Simulation summary

We ran r2SCAN+U on K₂Mn₃(AsO₄)₃ [C2/c, #15] and found that its energy above the convex hull is 0.0 meV/atom, its Fermi-level density of states is 0.05 per eV per atom, its Sommerfeld parameter γ from the bare DOS at E_F is 2.4 mJ/(mol K²) and its volumetric mass density is 4.22 g/cm³. In the lab, K2Mn3(AsO4)3 (C2/c) shows a density of 4.3 g/cm³ (calculated from X-ray cell).
When Mg₂Ni₃Al₉ [C2/c, #15] is calculated with DFT-r2SCAN, the energy above the convex hull is 15 meV/atom, the cohesive energy is 3.89 eV/atom, the Fermi-level density of states is 0.21 per eV per atom, the Sommerfeld parameter γ from the bare DOS at E_F is 6.9 mJ/(mol K²) and the volumetric mass density is 3.72 g/cm³.
We ran DFT-r2SCAN on LaIrAsF [P4/nmm] and found that its energy above the convex hull is 50 meV/atom, its cohesive energy is 5.84 eV/atom, its Fermi-level density of states is 0.14 per eV per atom, its Sommerfeld parameter γ from the bare DOS at E_F is 1.28 mJ/(mol K²), its volumetric mass density is 9.90 g/cm³ and its E_form (SOC) is -2.127 eV/atom.
When CrPd14Ge [P4/mmm] is calculated with DFT-r2SCAN, the energy above the convex hull is 34 meV/atom, the cohesive energy is 4.17 eV/atom, the Fermi-level density of states is 1.25 per eV per atom, the Sommerfeld parameter γ from the bare DOS at E_F is 47.2 mJ/(mol K²) and the volumetric mass density is 11.31 g/cm³.
When AcNp2O8 [C2/m] is calculated with DFT-r2SCAN, the energy above the convex hull is 69 meV/atom, the cohesive energy is 6.16 eV/atom, the Fermi-level density of states is 0.66 per eV per atom, the Sommerfeld parameter γ from the bare DOS at E_F is 17.2 mJ/(mol K²), the volumetric mass density is 7.79 g/cm³ and the E_form (SOC) is -3.021 eV/atom.
We ran DFT-r2SCAN on Rh₂IrGa₄ [Cmmm, #65] and found that its energy above the convex hull is 55 meV/atom, its cohesive energy is 4.77 eV/atom, its Fermi-level density of states is 0.38 per eV per atom, its Sommerfeld parameter γ from the bare DOS at E_F is 6.30 mJ/(mol K²), its volumetric mass density is 10.75 g/cm³ and its E_form (SOC) is -0.565 eV/atom.
When La₈Ag₂Al [C2/m, #12] is calculated with DFT-r2SCAN, the energy above the convex hull is 40 meV/atom, the cohesive energy is 3.86 eV/atom, the Fermi-level density of states is 0.98 per eV per atom, the Sommerfeld parameter γ from the bare DOS at E_F is 25.4 mJ/(mol K²) and the volumetric mass density is 6.36 g/cm³.
When La2NiCu2 [C2/m] is calculated with DFT-r2SCAN, the energy above the convex hull is 7 meV/atom, the cohesive energy is 4.28 eV/atom, the Fermi-level density of states is 0.55 per eV per atom, the Sommerfeld parameter γ from the bare DOS at E_F is 6.55 mJ/(mol K²) and the volumetric mass density is 7.03 g/cm³.
When Li₅Au₅Ge₂ [R3̄m, #166] is calculated with DFT-r2SCAN, the energy above the convex hull is 4 meV/atom, the cohesive energy is 3.18 eV/atom, the Fermi-level density of states is 0.28 per eV per atom, the Sommerfeld parameter γ from the bare DOS at E_F is 7.8 mJ/(mol K²), the volumetric mass density is 9.75 g/cm³ and the E_form (SOC) is -0.453 eV/atom.
We ran DFT-r2SCAN on NbNi2Pt8 [C2/m] and found that its energy above the convex hull is 47 meV/atom, its cohesive energy is 5.87 eV/atom, its Fermi-level density of states is 0.95 per eV per atom, its Sommerfeld parameter γ from the bare DOS at E_F is 24.8 mJ/(mol K²), its volumetric mass density is 18.11 g/cm³ and its E_form (SOC) is -0.295 eV/atom.
We ran DFT-r2SCAN on Cr₄Ge₂CN [P3̄m1, #164] and found that its energy above the convex hull is 45 meV/atom, its cohesive energy is 4.46 eV/atom, its Fermi-level density of states is 0.35 per eV per atom, its Sommerfeld parameter γ from the bare DOS at E_F is 6.56 mJ/(mol K²) and its volumetric mass density is 6.68 g/cm³.
We ran DFT-r2SCAN on CaLaPt₂As₂ [P3̄m1, #164] and found that its energy above the convex hull is 1 meV/atom, its cohesive energy is 5.16 eV/atom, its Fermi-level density of states is 0.22 per eV per atom, its Sommerfeld parameter γ from the bare DOS at E_F is 3.12 mJ/(mol K²), its volumetric mass density is 9.05 g/cm³ and its E_form (SOC) is -1.294 eV/atom.
When VCrPt₃ [C2/c, #15] is calculated with DFT-r2SCAN, the energy above the convex hull is 60 meV/atom, the cohesive energy is 5.54 eV/atom, the Fermi-level density of states is 0.72 per eV per atom, the Sommerfeld parameter γ from the bare DOS at E_F is 8.50 mJ/(mol K²), the volumetric mass density is 15.68 g/cm³ and the E_form (SOC) is -0.486 eV/atom.
We ran DFT-r2SCAN on Ti₄SnC₃ [P6₃/mmc, #194] and found that its energy above the convex hull is 1 meV/atom, its cohesive energy is 6.52 eV/atom, its Fermi-level density of states is 0.33 per eV per atom, its Sommerfeld parameter γ from the bare DOS at E_F is 6.16 mJ/(mol K²), its volumetric mass density is 5.76 g/cm³ and its E_form (SOC) is -0.913 eV/atom.
We ran DFT-r2SCAN on Pd₆PtCu₅ [P2/m, #10] and found that its energy above the convex hull is 20 meV/atom, its cohesive energy is 4.24 eV/atom, its Fermi-level density of states is 0.66 per eV per atom, its Sommerfeld parameter γ from the bare DOS at E_F is 18.6 mJ/(mol K²), its volumetric mass density is 11.69 g/cm³ and its E_form (SOC) is -0.096 eV/atom.
When BaNi₂As₂ [C2/c, #15] is calculated with DFT-r2SCAN, the energy above the convex hull is 15 meV/atom, the cohesive energy is 4.15 eV/atom, the Fermi-level density of states is 0.69 per eV per atom, the Sommerfeld parameter γ from the bare DOS at E_F is 8.15 mJ/(mol K²) and the volumetric mass density is 6.73 g/cm³.
When Th₄Fe₁₃Sn₅ [P4/mbm, #127] is calculated with DFT-r2SCAN, the energy above the convex hull is 27 meV/atom, the cohesive energy is 4.81 eV/atom, the Fermi-level density of states is 0.68 per eV per atom, the Sommerfeld parameter γ from the bare DOS at E_F is 35.0 mJ/(mol K²), the volumetric mass density is 9.03 g/cm³ and the E_form (SOC) is -0.233 eV/atom.
When BaNi₂Ga₂ [P2₁/c, #14] is calculated with DFT-r2SCAN, the energy above the convex hull is 24 meV/atom, the cohesive energy is 3.80 eV/atom, the Fermi-level density of states is 0.50 per eV per atom, the Sommerfeld parameter γ from the bare DOS at E_F is 5.95 mJ/(mol K²) and the volumetric mass density is 6.52 g/cm³.
When ZrRh₂Zn [Fm3̄m, #225] is calculated with DFT-r2SCAN, the energy above the convex hull is 0.0 meV/atom, the cohesive energy is 5.36 eV/atom, the Fermi-level density of states is 0.18 per eV per atom, the Sommerfeld parameter γ from the bare DOS at E_F is 1.72 mJ/(mol K²) and the volumetric mass density is 9.82 g/cm³.
We ran DFT-r2SCAN on Fe₂NiRh₅ [I4/mmm, #139] and found that its energy above the convex hull is 42 meV/atom, its cohesive energy is 5.23 eV/atom, its Fermi-level density of states is 0.97 per eV per atom, its Sommerfeld parameter γ from the bare DOS at E_F is 18.24 mJ/(mol K²) and its volumetric mass density is 10.79 g/cm³.
When Ti₄Nb₂C₃P₃ [C2/c, #15] is calculated with DFT-r2SCAN, the energy above the convex hull is 0.0 meV/atom, the cohesive energy is 6.47 eV/atom, the Fermi-level density of states is 0.31 per eV per atom, the Sommerfeld parameter γ from the bare DOS at E_F is 8.9 mJ/(mol K²) and the volumetric mass density is 5.42 g/cm³.
We ran DFT-r2SCAN on VMnP [Pnma, #62] and found that its energy above the convex hull is 0.0 meV/atom, its cohesive energy is 4.51 eV/atom, its Fermi-level density of states is 0.60 per eV per atom, its Sommerfeld parameter γ from the bare DOS at E_F is 4.26 mJ/(mol K²) and its volumetric mass density is 6.34 g/cm³.
When BaLaIn [P4/nmm] is calculated with DFT-r2SCAN, the energy above the convex hull is 21 meV/atom, the cohesive energy is 3.25 eV/atom, the Fermi-level density of states is 0.51 per eV per atom, the Sommerfeld parameter γ from the bare DOS at E_F is 3.57 mJ/(mol K²) and the volumetric mass density is 5.25 g/cm³.
When SrZnBiSb [I4/mmm] is calculated with r2SCAN+rVV10, the energy above the convex hull is 4 meV/atom, the cohesive energy is 2.88 eV/atom, the Fermi-level density of states is 0.13 per eV per atom, the Sommerfeld parameter γ from the bare DOS at E_F is 1.24 mJ/(mol K²), the volumetric mass density is 7.06 g/cm³ and the E_form (SOC) is -0.642 eV/atom.
We ran DFT-r2SCAN on Zr₅AlSn₃ [P6₃/mcm, #193] and found that its energy above the convex hull is 0.0 meV/atom, its cohesive energy is 5.30 eV/atom, its Fermi-level density of states is 0.64 per eV per atom, its Sommerfeld parameter γ from the bare DOS at E_F is 13.59 mJ/(mol K²), its volumetric mass density is 7.19 g/cm³ and its E_form (SOC) is -0.658 eV/atom.
We ran DFT-r2SCAN on Ta₃W₂Mo₃ [Immm, #71] and found that its energy above the convex hull is 0.0 meV/atom, its cohesive energy is 7.27 eV/atom, its Fermi-level density of states is 0.44 per eV per atom, its Sommerfeld parameter γ from the bare DOS at E_F is 8.24 mJ/(mol K²), its volumetric mass density is 15.13 g/cm³ and its E_form (SOC) is -0.183 eV/atom.
We ran DFT-r2SCAN on Cu4MnSe4 [I-42m] and found that its energy above the convex hull is 21 meV/atom, its cohesive energy is 3.56 eV/atom, its Fermi-level density of states is 0.47 per eV per atom, its Sommerfeld parameter γ from the bare DOS at E_F is 9.99 mJ/(mol K²) and its volumetric mass density is 5.95 g/cm³.
We ran DFT-r2SCAN on Ta₂OsB₂ [P4/mnc, #128] and found that its energy above the convex hull is 11 meV/atom, its cohesive energy is 7.99 eV/atom, its Fermi-level density of states is 0.38 per eV per atom, its Sommerfeld parameter γ from the bare DOS at E_F is 4.50 mJ/(mol K²), its volumetric mass density is 16.07 g/cm³ and its E_form (SOC) is -0.715 eV/atom.
When YScRuPt [F-43m] is calculated with DFT-r2SCAN, the energy above the convex hull is 97 meV/atom, the cohesive energy is 5.90 eV/atom, the Fermi-level density of states is 0.34 per eV per atom, the Sommerfeld parameter γ from the bare DOS at E_F is 3.24 mJ/(mol K²), the volumetric mass density is 9.63 g/cm³ and the E_form (SOC) is -0.854 eV/atom.
When HfNbCuSi₂ [C2/m, #12] is calculated with DFT-r2SCAN, the energy above the convex hull is 31 meV/atom, the cohesive energy is 5.85 eV/atom, the Fermi-level density of states is 0.17 per eV per atom, the Sommerfeld parameter γ from the bare DOS at E_F is 1.95 mJ/(mol K²), the volumetric mass density is 8.61 g/cm³ and the E_form (SOC) is -0.646 eV/atom.
We ran DFT-r2SCAN on CrPt₉In₂ [P4/mmm, #123] and found that its energy above the convex hull is 3 meV/atom, its cohesive energy is 5.35 eV/atom, its Fermi-level density of states is 1.00 per eV per atom, its Sommerfeld parameter γ from the bare DOS at E_F is 28.3 mJ/(mol K²), its volumetric mass density is 17.94 g/cm³ and its E_form (SOC) is -0.371 eV/atom.
We ran DFT-r2SCAN on NiPtBi₂ [P3̄m1, #164] and found that its energy above the convex hull is 75 meV/atom, its cohesive energy is 3.86 eV/atom, its Fermi-level density of states is 0.53 per eV per atom, its Sommerfeld parameter γ from the bare DOS at E_F is 5.00 mJ/(mol K²), its volumetric mass density is 13.19 g/cm³ and its E_form (SOC) is -0.043 eV/atom.